Computed values

With HSE06+SOC, we obtain for a Ge/Zn0.8125Cd0.1875S heterostructure, coherently strained to (110)-oriented ZnS0.75Te0.25 a band offset VBM(Ge) − VBM(Zn0.8125Cd0.1875S) of 2.224 eV, a calculated bandgap of Ge of 0.567 eV and a calculated bandgap of Zn0.8125Cd0.1875S of 2.859 eV. With HSE06+SOC, we obtain for an InP/Zn0.125Mg0.875Se heterostructure, coherently strained to (110)-oriented InP a band offset VBM(InP) − VBM(Zn0.125Mg0.875Se) of 1.256 eV, a calculated bandgap of InP of 1.384 eV and a calculated bandgap of Zn0.125Mg0.875Se of 3.299 eV. With a dielectric-dependent hybrid+SOC, we obtain for a β-AlIn0.5Ga0.5O3/β-Al0.25Ga1.75O3 heterostructure, coherently strained to (010)-oriented β-In0.25Ga1.75O3 (remark: this method failed a lab check: barrier for holes) a band offset VBM(β-AlIn0.5Ga0.5O3) − VBM(β-Al0.25Ga1.75O3) of -0.123 eV. With HSE06+SOC, we obtain for a Cd0.4375Mg0.5625S0.5Se0.5/In0.9375Al0.0625P heterostructure, coherently strained to (110)-oriented Cd0.625Mg0.375S a band offset VBM(Cd0.4375Mg0.5625S0.5Se0.5) − VBM(In0.9375Al0.0625P) of -1.17 eV, a calculated bandgap of Cd0.4375Mg0.5625S0.5Se0.5 of 2.75 eV and a calculated bandgap of In0.9375Al0.0625P of 1.56 eV. With a dielectric-dependent hybrid+SOC, we obtain for SrHfO3/SrZr0.75Hf0.25O3 on Ca0.5Pb0.5HfO3(001) a band offset VBM(SrHfO3) − VBM(SrZr0.75Hf0.25O3) of 0.0220 eV, a calculated bandgap of SrHfO3 of 6.40 eV and a calculated bandgap of SrZr0.75Hf0.25O3 of 6.01 eV. Calculations on an In0.4375Ga0.5625P/ZnS0.4375Se0.5625 heterostructure, coherently strained to (110)-oriented GaAs with HSE06+SOC yield a band offset VBM(In0.4375Ga0.5625P) − VBM(ZnS0.4375Se0.5625) of 0.617 eV, a calculated bandgap of In0.4375Ga0.5625P of 1.94 eV and a calculated bandgap of ZnS0.4375Se0.5625 of 2.43 eV. Calculations on a β-In0.25Ga1.75O3/β-Al1.25In0.25Ga0.5O3 heterostructure, coherently strained to (010)-oriented β-Al0.25In0.25Ga1.5O3 with a dielectric-dependent hybrid+SOC (remark: this method failed a lab check: barrier for holes) yield a band offset VBM(β-In0.25Ga1.75O3) − VBM(β-Al1.25In0.25Ga0.5O3) of 0.0936 eV. With a dielectric-dependent hybrid+SOC, we obtain for a KTa0.75Nb0.25O3/PbZr0.5Ti0.5O3 heterostructure, coherently strained to (001)-oriented NdScO3 a band offset VBM(KTa0.75Nb0.25O3) − VBM(PbZr0.5Ti0.5O3) of -0.858 eV, a calculated bandgap of KTa0.75Nb0.25O3 of 3.395 eV and a calculated bandgap of PbZr0.5Ti0.5O3 of 3.148 eV. Calculations on a ZnS/AlP0.9375Sb0.0625 heterostructure, coherently strained to (110)-oriented ZnS with HSE06+SOC yield a band offset VBM(ZnS) − VBM(AlP0.9375Sb0.0625) of -1.22 eV, a calculated bandgap of ZnS of 3.39 eV and a calculated bandgap of AlP0.9375Sb0.0625 of 1.51 eV. Calculations on an In0.5625Ga0.4375P0.9375Sb0.0625/ZnS0.375Se0.625 heterostructure, coherently strained to (110)-oriented GaAs with HSE06+SOC yield a band offset VBM(In0.5625Ga0.4375P0.9375Sb0.0625) − VBM(ZnS0.375Se0.625) of 0.858 eV, a calculated bandgap of In0.5625Ga0.4375P0.9375Sb0.0625 of 1.603 eV and a calculated bandgap of ZnS0.375Se0.625 of 2.407 eV. With a dielectric-dependent hybrid+SOC, we obtain for a KNbO3/SrHfO3 heterostructure, coherently strained to (001)-oriented SrHfO3 a band offset VBM(KNbO3) − VBM(SrHfO3) of 0.729 eV, a calculated bandgap of KNbO3 of 2.716 eV and a calculated bandgap of SrHfO3 of 6.437 eV. Calculations on GaAs/Al0.875Ga0.125P0.75Sb0.25 on GaAs(001) with HSE06+SOC yield a band offset VBM(GaAs) − VBM(Al0.875Ga0.125P0.75Sb0.25) of 0.308 eV, a calculated bandgap of GaAs of 1.304 eV and a calculated bandgap of Al0.875Ga0.125P0.75Sb0.25 of 1.519 eV. With HSE06+SOC, we obtain for an In0.4375Al0.5625As/AlP0.4375Sb0.5625 heterostructure, coherently strained to (001)-oriented AlAs0.5625Sb0.4375 a band offset VBM(In0.4375Al0.5625As) − VBM(AlP0.4375Sb0.5625) of -0.253 eV, a calculated bandgap of In0.4375Al0.5625As of 1.529 eV and a calculated bandgap of AlP0.4375Sb0.5625 of 1.369 eV. With a dielectric-dependent hybrid+SOC, we obtain for a SrSnO3/Sr0.5Pb0.5HfO3 heterostructure, coherently strained to (001)-oriented Sr0.5Pb0.5HfO3 a band offset VBM(SrSnO3) − VBM(Sr0.5Pb0.5HfO3) of -1.340 eV, a calculated bandgap of SrSnO3 of 4.061 eV and a calculated bandgap of Sr0.5Pb0.5HfO3 of 4.271 eV. With HSE06+SOC, we obtain for Si0.5Ge0.5/Si0.5Ge0.375Sn0.125 on Si0.5Ge0.5(001) a band offset VBM(Si0.5Ge0.5) − VBM(Si0.5Ge0.375Sn0.125) of -0.258 eV, a calculated bandgap of Si0.5Ge0.5 of 0.968 eV and a calculated bandgap of Si0.5Ge0.375Sn0.125 of 0.690 eV. With a dielectric-dependent hybrid+SOC, we obtain for a PbSnO3/Sr0.5Ca0.5Zr0.5Sn0.5O3 heterostructure, coherently strained to (001)-oriented PbSnO3 a band offset VBM(PbSnO3) − VBM(Sr0.5Ca0.5Zr0.5Sn0.5O3) of 1.257 eV, a calculated bandgap of PbSnO3 of 3.003 eV and a calculated bandgap of Sr0.5Ca0.5Zr0.5Sn0.5O3 of 6.523 eV. Calculations on a β-AlGaO3/β-Ga2O3 heterostructure, coherently strained to (010)-oriented β-Ga2O3 with a dielectric-dependent hybrid+SOC (remark: this method failed a lab check: barrier for holes) yield a band offset VBM(β-AlGaO3) − VBM(β-Ga2O3) of -0.0169 eV. Calculations on a β-Al0.25In0.5Ga1.25O3/β-In0.25Ga1.75O3 heterostructure, coherently strained to (010)-oriented β-Ga2O3 with a dielectric-dependent hybrid+SOC (remark: this method failed a lab check: barrier for holes) yield a band offset VBM(β-Al0.25In0.5Ga1.25O3) − VBM(β-In0.25Ga1.75O3) of 0.170 eV. Calculations on an Al0.3125Ga0.6875N/Al0.5Ga0.5N heterostructure, coherently strained to (0001)-oriented GaN with HSE06+SOC (remark: this method failed a lab check: barrier for holes) yield a band offset VBM(Al0.3125Ga0.6875N) − VBM(Al0.5Ga0.5N) of 0.093 eV. Calculations on a K0.5Na0.5NbO3/Ba0.5Ca0.5TiO3 heterostructure, coherently strained to (001)-oriented PbZr0.25Ti0.75O3 with a dielectric-dependent hybrid+SOC yield a band offset VBM(K0.5Na0.5NbO3) − VBM(Ba0.5Ca0.5TiO3) of -0.125 eV, a calculated bandgap of K0.5Na0.5NbO3 of 2.979 eV and a calculated bandgap of Ba0.5Ca0.5TiO3 of 3.310 eV. Calculations on a Cd0.5Mg0.5Se/InP heterostructure, coherently strained to (110)-oriented InP with HSE06+SOC yield a band offset VBM(Cd0.5Mg0.5Se) − VBM(InP) of -0.770 eV, a calculated bandgap of Cd0.5Mg0.5Se of 2.331 eV and a calculated bandgap of InP of 1.384 eV. Calculations on BaHf0.25Ti0.75O3/Ba0.5Pb0.5Zr0.75Ge0.25O3 on BaHf0.25Ti0.75O3(001) with a dielectric-dependent hybrid+SOC yield a band offset VBM(BaHf0.25Ti0.75O3) − VBM(Ba0.5Pb0.5Zr0.75Ge0.25O3) of -0.701 eV, a calculated bandgap of BaHf0.25Ti0.75O3 of 3.42 eV and a calculated bandgap of Ba0.5Pb0.5Zr0.75Ge0.25O3 of 4.30 eV. With a dielectric-dependent hybrid+SOC, we obtain for KNb0.5Sb0.5O3/PbHf0.75Ti0.25O3 on KNbO3(001) a band offset VBM(KNb0.5Sb0.5O3) − VBM(PbHf0.75Ti0.25O3) of -1.24 eV, a calculated bandgap of KNb0.5Sb0.5O3 of 4.42 eV and a calculated bandgap of PbHf0.75Ti0.25O3 of 3.01 eV. Calculations on Ge/Zn0.125Mg0.875S on GaAs(110) with HSE06+SOC yield a band offset VBM(Ge) − VBM(Zn0.125Mg0.875S) of 3.08 eV, a calculated bandgap of Ge of 0.711 eV and a calculated bandgap of Zn0.125Mg0.875S of 4.22 eV.